crystal  symmetry  functional  result
Sr2STe  R3m, #160  AM05  unit cell volume (hexagonal axes) 380.7 Å³; number of formula units Z 3
TaNb3S2  P4mm, #99  r2SCAN+rVV10  unit cell volume 102.1 Å³; number of atoms in the cell 6